First-principles data

| formula | space group | case | method | result |
|---|---|---|---|---|
| Ir$_2$GeSi | Fm$\bar{3}$m, #225 | - | PBEsol | minimum optical phonon frequency ω$_{min}$ at the Γ point (imaginary modes negative) 61.21 1/cm |
| TiTa2Te6 | P-31m | - | r2SCAN+rVV10 | mean atomic volume 27.3 Å³/atom |
| CsMnP | P4/nmm | - | r2SCAN+rVV10 | electron effective mass m* 0.66 mₑ |
| Rb2K4S3 | C2/m | - | r2SCAN | mass density 2.19 g/cc; cohesion energy 2.77 eV/atom |
| WLu$_2$O$_6$ | P2$_1$2$_1$2$_1$, #19 | - | HSE06 | calculated energy gap 5.07 eV |
| PdNaPCl$_6$ | P$\bar{1}$, #2 | - | r2SCAN+rVV10 | mean atomic volume 27.3 Å³/atom |
| RbY2AuTe4 | Cmcm | - | r2SCAN | ΔH$_f$ -1.33 eV/atom |
| YTlNa$_2$O$_4$ | P2/m, #10 | temperature: 300 | Boltzmann equation in r2SCAN | orientationally averaged κ$_{lat}$ at 300 K from r2SCAN 4.09 W/(m·K) |
| ordered Ba0.5Ca0.5O | R-3m | - | the Bethe-Salpeter equation (on r2SCAN's bands) | lowest singlet exciton binding energy from the Bethe–Salpeter equation 0.449 eV; energy of the first bright exciton relative to the lowest singlet exciton 0.000 meV; total oscillator strength of the lowest bright exciton 0.35 per nm³; singlet–triplet exchange splitting of the lowest exciton 52.9 meV |
| BeHF | Pna2$_1$, #33 | - | r2SCANh | calculated energy gap 7.01 eV |
| infinite-layer FeSrO$_2$ | - | u: 7.2, double counting: following, kelvin: 600 | PBEsol+DMFT at 600 K with U = 7.2 eV | DMFT magnetic-ion character of the band-edge states (lesser of the two edge values, 0 if there is no gap or a broad band defines it) 0.0 % |
| CsAg3S2 | P-3m1 | - | r2SCAN+rVV10 | magnetic moment per atom 0.00 μ_B/atom |
| Rb3Mo7S14F3 | R3 | no spin | r2SCAN+rVV10 | bulk modulus K 38 GPa |
| Os$_3$PaB | Pm$\bar{3}$m, #221 | - | r2SCAN | mass density 18.12 g/cc; cohesion energy 7.79 eV/atom; electronic DOS g(E$_F$) 0.24 per eV per atom |
| RhCuAl2 | P4/mmm | - | PET-OMat-S (machine-learned potential) | minimum optical phonon frequency ω$_{min}$ at the Γ point (imaginary modes negative) 126.2 1/cm |
| La$_2$AsO$_4$N$_3$ | P$\bar{1}$, #2 | - | r2SCAN | clamped-ion dielectric permittivity ε(∞) 3.54 |